| formula | symmetry | method | result |
|---|---|---|---|
| GeO2 | P1 | r²SCAN | effective mass of electrons at an angle of 7° to [101] 0.42 mₑ; effective mass of electrons at an angle of 16° to [1−10] 0.49 mₑ; effective mass of electrons at an angle of 15° to [11−1] 0.55 mₑ |
| CsTlSeO4 | I-4 | r²SCAN+rVV10 | ab-plane effective electron mass 4.2 mₑ; electron effective mass m_e* along the c direction 1.0 mₑ |
| Tl2InP2S7 | C2/m | r²SCAN+rVV10 | m_e* at 5° from c 0.79 mₑ; electron effective mass along b 0.81 mₑ; m_n* at 5° to the bc-plane normal 1.6 mₑ |
| RbKCo2Br8 | P1 | r²SCAN+U+rVV10 | effective electron mass along a direction 8° from [010] 12 mₑ; m_e* at 12° from c 45 mₑ |
| La2O2(SeO3) | Pc | r²SCAN | m_n* at 19° to the bc-plane normal 2.0 mₑ; m_e* at 19° from c 3.6 mₑ |
| Mn4B2S6O25 | P-3 | r²SCAN+U | ab-plane effective electron mass 31 mₑ |
| Tl2NpGeSe4 | P2/m | r²SCAN+rVV10 | electron effective mass along b 3.8 mₑ; electron effective mass m_e* along the c direction 4.5 mₑ; m_e* (⊥ bc) 40 mₑ |
| ZnNiTiO4 | P4122 | r²SCAN+U | ab-plane effective electron mass 2.5 mₑ; electron effective mass m_e* along the c direction 1.6 mₑ |